1. Ga2AgCuPt4 [Cmmm]: HSE06 hybrid DFT (remark: doubtful: the cell and its end members may not have kept one structure) ΔH_mix relative to Pt2CuGa (I4/mmm) and Pt2AgGa (I4/mmm) 10.49 meV atom⁻¹